Computed values

Formula & Symmetry & Functional & Result \\
\hline
Au1 Br2 Li1 & #166 & r²SCAN & volume of the conventional unit cell (hexagonal axes) 313.1 Å³; number of atoms in the cell 12; volume per atom 26.09 Å³ \\
Na4Au2PBi & Amm2 & HISS & unit cell volume 393.2 Å³; number of formula units Z 2 \\